Computed values

[rev-vdW-DF2] gamma-GeSe in P6₃mc: total spin moment = 0.00 μB per formula unit
[r2SCAN] calcite-type ScBO₃ in R3̄c: total spin moment = 0.00 μB per formula unit
[r2SCAN] Be1 Cu2 Se4 Si1 in I4̄: total spin moment = 0.00 μB per formula unit
[r2SCAN+SOC] Ag2 O5 Pr2 in C2/m (remark: another spin order may be lower): total spin moment = 3.25 μB per formula unit
[r2SCAN+U] O5 Pu2 in C2/c: total spin moment = 0.00 μB per formula unit
[r2SCAN] Lu1 Pt1 in Pm3̄m: total spin moment = 0.00 μB per formula unit
[r2SCAN] C1 Mn4 Se2 in I4₁22: total spin moment = 0.00 μB per formula unit
[PBEsol] Be1 Co1 H6 Na1 in P3m1: total spin moment = 0.00 μB per formula unit
[HSE06] BeSe in P63/mmc: total spin moment = 0.00 μB per formula unit
[r2SCAN] Cu1 N1 Sc2 in P4/nmm: total spin moment = 0.00 μB per formula unit
[r2SCAN+rVV10] As1 Cd2 I3 Zn1 in Pm: total spin moment = 0.00 μB per formula unit
[r2SCAN+rVV10] As3 Si1 Th4 in P2/c: total spin moment = 0.00 μB per formula unit
[r2SCAN+rVV10] Ag2ZnSnS4 in I-4: total spin moment = 0.00 μB per formula unit
[r2SCAN+U] Co2 Li1 O4 in P2/m: total spin moment = 0.00 μB per formula unit
[PBE] Be1 Ca1 F6 K2 in Fm3̄m: total spin moment = 0.00 μB per formula unit
[r2SCAN] R-phase TiNi in P3̄: total spin moment = 0.00 μB per formula unit
[r2SCAN] B3 O6 Sn1 in P2: total spin moment = 0.00 μB per formula unit
[r2SCAN] Co1 Ru5 in P3̄m1 (remark: another spin order may be lower): total spin moment = 1.61 μB per formula unit
[r2SCAN+rVV10] Bi2 Ca1 O6 in P3̄1m: total spin moment = 0.00 μB per formula unit
[r2SCAN] Ca1 Cs2 H6 Sn1 in P4mm: total spin moment = 0.00 μB per formula unit
[HSEsol] Co1 Ta5 in Cmmm (remark: other calculations of this phase find no net moment): total spin moment = 0.79 μB per formula unit
[r2SCAN+U+rVV10] Cl7 Mn2 Rb3 in I4/mmm: total spin moment = 0.00 μB per formula unit
[r2SCAN+rVV10] Ca1 Cd1 O2 in R3̄m: total spin moment = 0.00 μB per formula unit
[r2SCAN] Y2MgCo2 in C2/c: total spin moment = 0.00 μB per formula unit